At the PET-OMat-S (machine-learned potential) level, Li<sub>6</sub>CoBi<sub>2</sub> (No. 189) shows a unit-cell volume (9 atoms) of 175.7 Å³ and a volume per atom of 19.52 Å³.
According to DFT (r2SCAN), NaSi<sub>2</sub>BO<sub>6</sub> (No. 88) has a unit-cell volume (160 atoms) of 1877 Å³.
According to DFT (r2SCAN), KAsF<sub>6</sub> (No. 148) has a cell volume V (hexagonal axes, 24 atoms) of 333.8 Å³.
At the MACE-MPA-0 (machine-learned potential) level, LaYH<sub>6</sub>O<sub>6</sub> (No. 174) shows a volume of the conventional unit cell of 135.2 Å³ and a number of formula units Z of 1.
According to rVV10, SnPt<sub>3</sub>S<sub>6</sub>Se<sub>2</sub> (No. 156) has a volume of the conventional unit cell of 251.0 Å³ and a number of formula units Z of 1.
At the SOGGA11 level, Co3Pb (Cmcm) shows a unit-cell volume (16 atoms) of 235.8 Å³ and a volume per atom of 14.74 Å³.
According to DFT (r2SCAN), SrLaPt<sub>2</sub>P<sub>2</sub> (No. 164) has a unit-cell volume of 129.7 Å³, a number of atoms in the cell of 6 and a volume per atom of 21.61 Å³.
According to PET-OMAD-S (machine-learned potential), CaAl2Si2-type BaCd2As2 (P-3m1) has a conventional cell volume of 133.8 Å³, a number of formula units Z of 1 and a volume per atom of 26.76 Å³.
According to DFT (PBE), Nd<sub>2</sub>NiAs<sub>2</sub> (No. 115) has a unit cell volume (Z = 1) of 116.0 Å³.
According to SOGGA, ZrAu<sub>2</sub>Zn (No. 225) has a volume of the unit cell (Z = 4) of 274.9 Å³.
According to DFT (r2SCAN), TbMo<sub>2</sub>Fe<sub>10</sub> (No. 71) has a unit-cell volume of 354.9 Å³ and a number of formula units Z of 2.
At the PET-OMat-S (machine-learned potential) level, Cd<sub>5</sub>PbS<sub>6</sub> (No. 12) shows a unit-cell volume (Z = 2) of 525.4 Å³.
At the DFT (PBEsol) level, CuAu-ordered In<sub>0.5</sub>Ga<sub>0.5</sub>Sb shows a cell volume (4 atoms) of 126.2 Å³ and a volume per atom of 31.55 Å³.
According to DFT (r2SCAN), Ni8OSe15 (Cm) has a volume of the unit cell of 863.0 Å³ and a number of atoms in the cell of 48.
At the hybrid DFT (HSE06) level, LiYZnO3 (P3m1) shows a unit cell volume of 76.98 Å³ and a number of formula units Z of 1.
According to DFT (PBEsol), Sr<sub>2</sub>Ca<sub>2</sub>MgCdAs<sub>2</sub>Sb<sub>2</sub> (No. 8) has a conventional cell volume of 571.0 Å³, a number of formula units Z of 2 and a volume per atom of 28.55 Å³.
At the PET-MAD-S 1.6 (machine-learned potential) level, AgAlS2 (R-3m) shows a unit cell volume (hexagonal axes) of 236.4 Å³, a number of formula units Z of 3 and a volume per atom of 19.70 Å³.
At the DFT (r2SCAN) level, ordered Mg<sub>0.25</sub>Zn<sub>0.75</sub>S<sub>0.5</sub>Te<sub>0.5</sub> (No. 160) shows a unit cell volume (hexagonal axes) of 598.9 Å³ and a number of atoms in the cell of 24.
According to WC, Hg<sub>2</sub>MgSeTe<sub>2</sub> (No. 156) has a cell volume V (6 atoms) of 193.1 Å³ and a volume per atom of 32.19 Å³.
At the PET-OMAD-S (machine-learned potential) level, GaIn<sub>2</sub>BN<sub>4</sub> (No. 8) shows a conventional cell volume (16 atoms) of 191.0 Å³.
At the PET-MAD-S 1.6 (machine-learned potential) level, K3RbCl8F4 (I4/mmm) shows a unit cell volume (32 atoms) of 802.3 Å³.
According to r2SCAN+rVV10, SnBiPS (No. 31) has a unit cell volume of 207.8 Å³ and a number of formula units Z of 2.
At the DFT (r2SCAN) level, cubic PuAl<sub>3</sub> shows a unit cell volume (Z = 1) of 75.84 Å³.
At the PET-OMat-S (machine-learned potential) level, TiP (No. 194) shows a unit-cell volume of 123.9 Å³ and a number of formula units Z of 4.
At the DFT (r2SCAN) level, YLu<sub>7</sub>C<sub>3</sub>N (No. 8) shows a volume of the unit cell (24 atoms) of 486.4 Å³.
At the r2SCAN+U level, BaFeF<sub>4</sub> (No. 36) shows a unit cell volume (24 atoms) of 366.0 Å³.
At the DFT (PBE) level, InBP<sub>2</sub> (No. 166) shows a unit cell volume (hexagonal axes) of 194.7 Å³ and a number of formula units Z of 3.
At the hybrid DFT (HSE06) level, Cu<sub>3</sub>Ga<sub>3</sub>Si<sub>5</sub>P<sub>8</sub>S<sub>4</sub> (No. 1) shows a unit-cell volume of 435.4 Å³ and a number of atoms in the cell of 23.
According to DFT (PBEsol), MnRhZn6 (Fm-3m) has a volume of the conventional unit cell of 422.7 Å³ and a number of formula units Z of 4.
At the DFT (r2SCAN) level, CsGaPo<sub>2</sub> (No. 15) shows a cell volume (64 atoms) of 2781 Å³.
At the optB88-vdW level, SnPbC<sub>3</sub>Si<sub>3</sub> (No. 6) shows a unit cell volume of 131.9 Å³, a number of atoms in the cell of 8 and a volume per atom of 16.48 Å³.
According to DFT (PBEsol), AgInCuSn (Pmn21) has a cell volume V of 158.4 Å³ and a number of atoms in the cell of 8.